First-principles data

Crystal & Symmetry & Method & Result \\
\hline
rhombohedral Ba3InRhO6 & R-3c & r2SCAN meta-GGA & rms atomic displacement of barium per Cartesian direction at 298 K 0.079 Å; rms atomic displacement of indium per Cartesian direction at 298 K 0.069 Å; rms atomic displacement of rhodium per Cartesian direction at 298 K 0.060 Å; rms atomic displacement of oxygen per Cartesian direction at 298 K 0.085 Å \\
LiMnVF6 & P321 & r2SCAN+U & rms atomic displacement of lithium per Cartesian direction at 298 K 0.122 Å; rms atomic displacement of manganese per Cartesian direction at 298 K 0.088 Å; rms atomic displacement of vanadium per Cartesian direction at 298 K 0.077 Å; rms atomic displacement of fluorine per Cartesian direction at 298 K 0.106 Å \\
SrPt5 & P6/mmm & r2SCAN meta-GGA & rms atomic displacement of strontium per Cartesian direction at 298 K 0.098 Å; rms atomic displacement of platinum per Cartesian direction at 298 K 0.074 Å \\
Cu2S & P43212 & r2SCAN meta-GGA & rms atomic displacement of copper per Cartesian direction at 298 K 0.116 Å; rms atomic displacement of sulfur per Cartesian direction at 298 K 0.095 Å \\